First-principles data

Formula & Symmetry & Method & Result \\
\hline
La2RuZn16 & R3m & r2SCAN & shortest Zn–Zn distance 2.54 Å; Ru–Zn nearest-neighbor distance 2.61 Å; La–Ru nearest-neighbor distance 2.99 Å; La–Zn nearest-neighbor distance 3.19 Å \\
CdZr₄(PO₄)₆ & R3̄, No. 148 & r2SCAN & P–O nearest-neighbor distance 1.52 Å; Zr–O nearest-neighbor distance 2.01 Å; Cd–O nearest-neighbor distance 2.37 Å \\
CaCo₂Si₂ & I4/mmm, No. 139 & r2SCAN & Co–Si nearest-neighbor distance 2.25 Å; Ca–Si nearest-neighbor distance 3.04 Å \\
C8H12Cl6N6O2Sn & P-1 & r2SCAN+rVV10 & N–H nearest-neighbor distance 1.02 Å; C–H nearest-neighbor distance 1.08 Å; C–O nearest-neighbor distance 1.22 Å; C–N nearest-neighbor distance 1.32 Å; H–Cl nearest-neighbor distance 2.20 Å; Sn–Cl nearest-neighbor distance 2.44 Å \\
Ba₃ScAl₂O₈ & C2/m, No. 12 & r2SCAN & Al–O nearest-neighbor distance 1.76 Å; Sc–O nearest-neighbor distance 2.10 Å; Ba–O nearest-neighbor distance 2.56 Å \\
Ra₃Nb₂O₂(PO₄)₄ & P1̄, No. 2 & r2SCAN & P–O nearest-neighbor distance 1.51 Å; Nb–O nearest-neighbor distance 1.75 Å; Ra–O nearest-neighbor distance 2.87 Å \\
RbTl₂MnCl₅ & I4/mcm, No. 140 & r2SCAN+U+rVV10 & Mn–Cl nearest-neighbor distance 2.36 Å; Tl–Cl nearest-neighbor distance 3.13 Å; Rb–Cl nearest-neighbor distance 3.44 Å \\
Ruddlesden-Popper Sr₃Fe₂O₆ & - & r2SCAN+U & Fe–O nearest-neighbor distance 1.89 Å; Sr–O nearest-neighbor distance 2.46 Å \\
SrTa₂F₁₁ & Ibam, No. 72 & r2SCAN & Ta–F nearest-neighbor distance 1.94 Å; Sr–F nearest-neighbor distance 2.47 Å \\
LaSbS₃ & Pnma, No. 62 & r2SCAN & Sb–S nearest-neighbor distance 2.42 Å; La–S nearest-neighbor distance 2.96 Å \\
Sc₄MgIn₅ & P4/mmm, No. 123 & r2SCAN & Sc–In nearest-neighbor distance 3.14 Å; Mg–In nearest-neighbor distance 3.15 Å \\
CsNiRhF₆ & P312, No. 149 & r2SCAN+U & Rh–F nearest-neighbor distance 1.99 Å; Ni–F nearest-neighbor distance 2.02 Å; Cs–F nearest-neighbor distance 2.95 Å \\
TaRuS4 & Amm2 & r2SCAN+rVV10 & Ru–S nearest-neighbor distance 2.38 Å; Ta–S nearest-neighbor distance 2.41 Å \\
Zr4FeSi & P4/mcc & r2SCAN & shortest Fe–Fe distance 2.63 Å; shortest Si–Si distance 2.63 Å; Zr–Fe nearest-neighbor distance 2.80 Å \\
CsCrPuO6 & Imma & r2SCAN+U & Cr–O nearest-neighbor distance 1.79 Å; Pu–O nearest-neighbor distance 1.95 Å; Cs–O nearest-neighbor distance 3.15 Å \\
KPuO₂ & R3̄m, No. 166 & r2SCAN & Pu–O nearest-neighbor distance 2.39 Å; K–O nearest-neighbor distance 2.83 Å \\
D03 Fe₃Si & - & r2SCAN & shortest Fe–Fe distance 2.43 Å; Fe–Si nearest-neighbor distance 2.43 Å \\
Sr₂HoBiO₆ & P2₁/c, No. 14 & r2SCAN & Bi–O nearest-neighbor distance 2.10 Å; Ho–O nearest-neighbor distance 2.22 Å; Sr–O nearest-neighbor distance 2.52 Å \\
Mg₆Ir₂Cu & P3̄m1, No. 164 & r2SCAN & Mg–Cu nearest-neighbor distance 2.50 Å; Mg–Ir nearest-neighbor distance 2.65 Å \\
cubic K₂Mn₂(SO₄)₃ & - & r2SCAN+U & S–O nearest-neighbor distance 1.47 Å; Mn–O nearest-neighbor distance 2.14 Å; K–O nearest-neighbor distance 2.87 Å \\
MgMnSc₂O₆ & R3̄, No. 148 & r2SCAN+U & Mn–O nearest-neighbor distance 1.90 Å; Sc–O nearest-neighbor distance 2.05 Å; Mg–O nearest-neighbor distance 2.07 Å \\
LaPd₄Si₂ & P4₂/mnm, No. 136 & r2SCAN & Pd–Si nearest-neighbor distance 2.47 Å; La–Si nearest-neighbor distance 3.09 Å \\
Li8OsO6 & P-1 & r2SCAN & Li–O nearest-neighbor distance 1.85 Å; Os–O nearest-neighbor distance 2.00 Å \\
Y₂CuAu₃Si₄ & P4̄m2, No. 115 & r2SCAN & Au–Si nearest-neighbor distance 2.43 Å; Cu–Si nearest-neighbor distance 2.48 Å; Y–Si nearest-neighbor distance 3.07 Å \\